DFT results

Crystal	Space group	Functional	Result
Hg₂MgPb₃Te₆	#65	PBEsol	volume of the unit cell 721.5 Å³; number of atoms in the cell 24; volume per atom 30.06 Å³
Sc₃P₂Se	#164	r²SCAN	unit-cell volume (6 atoms) 116.0 Å³
InLiO₂	#166	LDA	volume of the unit cell (hexagonal axes, 12 atoms) 126.1 Å³
Li2MgS2	Pna21	r²SCAN	conventional cell volume 359.4 Å³; number of formula units Z 4; volume per atom 17.97 Å³
Ag₄AuCu	#12	r²SCAN	volume of the unit cell 197.3 Å³; number of atoms in the cell 12
In₃WNb₂Hf₆	#65	HSE06	unit cell volume (24 atoms) 497.1 Å³
Fe₂CdKBr₈	#12	r²SCAN+U+rVV10	unit-cell volume 767.0 Å³; number of atoms in the cell 24
In₁₀SbP₃As₆	#1	SevenNet-l3i5 (machine-learned potential)	cell volume 585.4 Å³; number of formula units Z 1
Ga₄K₃RbH₄	#6	SevenNet-0 (machine-learned potential)	cell volume V 282.4 Å³; number of formula units Z 1; volume per atom 23.53 Å³
Li₂ClF	#123	LDA	cell volume 48.12 Å³; number of atoms in the cell 4
Mg₂SSe	#156	PET-OMat-S (machine-learned potential)	unit cell volume 299.5 Å³; number of formula units Z 3
CsZn4BiAs2	P4/mmm	PET-OMAD-S (machine-learned potential)	volume of the conventional unit cell (Z = 1) 194.8 Å³; volume per atom 24.35 Å³
ZnWN2	R3m	r²SCAN	cell volume (hexagonal axes) 125.9 Å³; number of atoms in the cell 12
Ca2Cu4GeAs3	P-4m2	HSE06	unit cell volume (Z = 1) 177.3 Å³
Y₃CsTe₄	#160	r²SCAN+rVV10	cell volume (hexagonal axes) 807.8 Å³; number of atoms in the cell 24
Ir₇Ti	#225	HSE06	cell volume V 451.0 Å³; number of formula units Z 4
Fe₃Co₂	#12	r²SCAN	unit-cell volume (10 atoms) 114.2 Å³
Ta₂S	#12	r²SCAN	unit cell volume 417.4 Å³; number of formula units Z 8
PdNa₂Se₂	#36	r²SCAN	volume of the conventional unit cell 449.7 Å³; number of atoms in the cell 20; volume per atom 22.48 Å³
HfTi3N4	P4/mmm	GFN1-xTB (tight binding)	unit cell volume 75.60 Å³; number of atoms in the cell 8
ZnNa₂P₂O₇	#136	r²SCAN	unit cell volume (48 atoms) 610.1 Å³
MoNSeO7	P21	r²SCAN+rVV10	cell volume V (40 atoms) 528.0 Å³; volume per atom 13.20 Å³
GaKTe₂	#140	HSE06	volume of the unit cell (16 atoms) 526.1 Å³
PdSnSe4	P2/c	HSE06+D3	volume of the conventional unit cell 265.2 Å³; number of formula units Z 2
Al₂Ga₂Sc₃LuO₁₂	#146	SevenNet-0 (machine-learned potential)	volume of the conventional unit cell (hexagonal axes, Z = 3) 640.6 Å³; volume per atom 10.68 Å³
LaZnGe	P-6m2	LDA	unit cell volume (Z = 1) 65.65 Å³
Al₂NbHf₃C₂	#156	HSE06	cell volume V 127.6 Å³; number of formula units Z 1
ScLaTeSe₂	#62	r²SCAN	unit cell volume (Z = 4) 567.8 Å³
MgGeN2	I-42d	r²SCAN	unit cell volume 188.0 Å³; number of formula units Z 4
HfSnSi₂O₈	#10	LDA	cell volume 117.9 Å³; number of atoms in the cell 12
NaCs₅Se₃	#189	r²SCAN	conventional cell volume 414.8 Å³; number of formula units Z 1
FeCdRb₂Cl₆	#12	r²SCAN+U+rVV10	unit cell volume (40 atoms) 1049 Å³